Calculated properties

Task: estimate the r2SCAN result for Zn₄Ta₂O₉ [Pbcn].
Answer: distance to the convex hull 34 meV/atom, atomization energy per atom 5.46 eV per atom, theoretical density 7.72 g/cm^3 and formation energy per atom including spin-orbit coupling -2.296 eV per atom

Q: What does r2SCAN+U give for HgNiF₆ [R3̄]?
A: The bulk modulus B0 is 38 GPa.

Q: What does LDA give for La₈Se₃S₉ [Pm] (remark: doubtful: it includes the strain energy of another functional's geometry)?
A: The formation energy per atom is -2.25 eV per atom.

Q: What does r2SCAN give for the (101) surface of Ru2CoAl2 [I4/mmm] (9.0 Å film)?
A: The maximum atom-resolved spin moment is 2.299 Bohr magnetons.